Computed values

Crystal & Space group & Theory & Result \\
\hline
orthorhombic lead tungstate (PbWO$_4$) & Cmcm & PET-MAD-S 1.6 (machine-learned potential) & cell volume V (Z = 4) 334.7 Å³ \\
HfSSe & P-3m1 & LDA & cell volume V (6 atoms) 131.7 Å³ \\
Ta6PdPt & Pm-3 & r2SCAN & cell volume V (8 atoms) 138.1 Å³; volume per atom 17.27 Å³ \\
rhombohedral LiAg$_2$BiCl$_6$ & R3 & PBEsol & cell volume V (hexagonal axes) 707.5 Å³; number of atoms in the cell 30; volume per atom 23.58 Å³ \\
Rb2NaZnF6 & Fm-3m & SevenNet-0 (machine-learned potential) & cell volume V (40 atoms) 644.8 Å³; volume per atom 16.12 Å³ \\
Rb2Sn2O3 & R-3m & r2SCAN+U & cell volume V (hexagonal axes) 488.9 Å³; number of formula units Z 3 \\
ThPb & R-3m & PET-OMat-S (machine-learned potential) & cell volume V (hexagonal axes, 6 atoms) 183.1 Å³ \\
triclinic Co$_2$Ni$_{13}$ & P$\bar{1}$ & r2SCAN & cell volume V 157.9 Å³; number of atoms in the cell 15 \\
orthorhombic Ru$_4$Al$_3$Ge & Pmmm & r2SCAN & cell volume V 106.2 Å³; number of formula units Z 1 \\
tetragonal Mn$_4$CoNiCu$_2$Sb$_4$ & I$\bar{4}$2m & MACE-MPA-0 (machine-learned potential) & cell volume V 429.7 Å³; number of formula units Z 2; volume per atom 17.90 Å³ \\
beta-CdTeO3 & Pnma & LAK & cell volume V 1266 Å³; number of atoms in the cell 80 \\
orthorhombic InAsS & Pnma & rev-vdW-DF2 & cell volume V (12 atoms) 299.2 Å³ \\